r2SCAN+U predicts that AgMnVCl6 (P-31c) has a Cl quadrupolar coupling magnitude of 19.1 MHz and a highest-frequency Cl NQR line of 10.2 MHz. r2SCAN+rVV10 gives monoclinic KLiTiSe3 (No. 15) a Li quadrupolar coupling magnitude of 0.045 MHz, a highest-frequency Li NQR line of 0.022 MHz, an electric field gradient Vzz at Ti of -1.58 ×10²¹ V/m², an EFG asymmetry (Ti) of 0.79, a Ti quadrupolar coupling magnitude of 9.41 MHz and a highest-frequency Ti NQR line of 1.88 MHz. r2SCAN+rVV10 gives orthorhombic C5H8LiNO4 (No. 19) a N quadrupolar coupling magnitude of 3.17 MHz and a highest-frequency N NQR line of 2.66 MHz. r2SCAN+rVV10 gives monoclinic RbRe2O2F9 (No. 13) a Re quadrupolar coupling magnitude of 1741 MHz, a highest-frequency Re NQR line of 521 MHz, an electric field gradient Vzz at O of -4.85 ×10²¹ V/m², an EFG asymmetry (O) of 0.08, an O quadrupolar coupling magnitude of 3.00 MHz and a highest-frequency O NQR line of 0.899 MHz. DFT (r2SCAN) gives tetragonal Ti2CoNiRh2Al2 (No. 115) a Co quadrupolar coupling magnitude of 0.687 MHz, a highest-frequency Co NQR line of 0.147 MHz, an electric field gradient Vzz at Al of -0.09 ×10²¹ V/m², an EFG asymmetry (Al) of 0.89, an Al quadrupolar coupling magnitude of 0.320 MHz and a highest-frequency Al NQR line of 0.086 MHz. r2SCAN+rVV10 gives Ba4OSe2S (Imma) a S quadrupolar coupling magnitude of 1.60 MHz and a highest-frequency S NQR line of 0.892 MHz. r2SCAN+rVV10 gives tetragonal BaMgAgSb2 (No. 119) a Sb quadrupolar coupling magnitude of 283 MHz and a highest-frequency Sb NQR line of 80.9 MHz. DFT (r2SCAN) predicts that orthorhombic SrTmCuSe3 (No. 63) has a Cu quadrupolar coupling magnitude of 5.61 MHz and a highest-frequency Cu NQR line of 3.00 MHz.